formula; space group; functional; remark; result
HfTiMoCu; P4mm; DFT-HSE06; -; "unit-cell volume 66.12 Å³; number of atoms in the cell 4; volume per atom 16.53 Å³"
Os; P63/mmc; MACE-MPA-0 (machine-learned potential); -; volume of the conventional unit cell (2 atoms) 28.48 Å³
Sr3CaSi8; C222; PET-OMAD-S (machine-learned potential); -; "volume of the unit cell (24 atoms) 516.3 Å³; volume per atom 21.51 Å³"
TiCd2; P6/mmm; DFT-HSE06; -; cell volume (Z = 1) 59.61 Å³
LiGd3S4; Pm-3m; DFT-r2SCAN; -; unit cell volume (Z = 1) 171.0 Å³
HfSn3O8; C222; PET-MAD-S 1.6 (machine-learned potential); -; cell volume (Z = 2) 330.3 Å³
CsKO8Cl2; R-3m; DFT-PBEsol; -; unit-cell volume (hexagonal axes, 36 atoms) 616.3 Å³
Ta6Ni5B4; Imm2; DFT-PBE; -; "unit-cell volume 363.9 Å³; number of formula units Z 2"
Li5Pt3B; P-62m; DFT-r2SCAN; -; "volume of the unit cell 112.8 Å³; number of formula units Z 1"
MgGa2Te4; I-4; r²SCAN+rVV10; -; "unit-cell volume (Z = 2) 446.7 Å³; volume per atom 31.91 Å³"
AlB7N8; Imm2; GFN1-xTB (tight binding); doubtful: it relaxed to a cell whose proportions differ from the given one's by over 8%; "cell volume V (Z = 2) 345.7 Å³; volume per atom 10.80 Å³"
Ti6O; P-31m; GFN1-xTB (tight binding); -; "unit cell volume 110.8 Å³; number of atoms in the cell 7"